DFT results

Task: estimate the r2SCAN with HSE06 band edges result for a substitutional F impurity at the O site in Li₃NbO₄ (P2/c, monoclinic) (4g site at (0.26, 0.14, 0.02)).
Answer: 300 K emission peak width (FWHM) for capture of a VBM hole by the 0 charge state 0.74 eV

Task: estimate the r2SCAN with HSE06 band edges result for Y on Ta's site in M'-YTaO4 (P2/c) (remark: further charges may be stable).
Answer: spectral width of the emission at T = 300 K (e⁻ capture, initial q = -1) 0.65 eV

Q: What does r2SCAN+rVV10 with HSE06 band edges give for a substitutional F impurity at the O site in leiteite (ZnAs₂O₄) (4e Wyckoff site, (x, y, z) = (0.5, 0.24, 0.69))?
A: The 300 K emission peak width (FWHM) for capture of a VBM hole by the 0 charge state is 0.69 eV.

Q: What does r2SCAN with HSE06 band edges give for a substitutional N impurity at the O site in 6H-perovskite Ba₃MgSb₂O₉ (Wyckoff site 6h, x = 0.52, y = 0.04, z = 0.25)?
A: The spectral width of the emission at T = 300 K (e⁻ capture, initial q = 0) is 0.68 eV.

Task: estimate the r2SCAN+rVV10 with HSE06 band edges result for interstitial Te in chalcopyrite AgInTe₂.
Answer: spectral width of the emission at T = 300 K (e⁻ capture, initial q = +1) 0.24 eV

Q: What does r2SCAN with HSE06 band edges give for a substitutional Cr impurity at the Sn site in ilmenite-type CaSnO₃?
A: The spectral width of the emission at T = 300 K (e⁻ capture, initial q = +1) is 0.71 eV.

Task: estimate the r2SCAN+rVV10 with HSE06 band edges result for O on Cl's site in RbCdCl3 (Pnma) (site 4c at 0.47 0.25 0.1).
Answer: spectral width of the emission at T = 300 K (e⁻ capture, initial q = 0) 0.62 eV

Task: estimate the r2SCAN with HSE06 band edges result for a substitutional F impurity at the S site in Ag₂CdSiSe₂S₂ (C2, monoclinic).
Answer: 300 K emission peak width (FWHM) for capture of a VBM hole by the -1 charge state 0.30 eV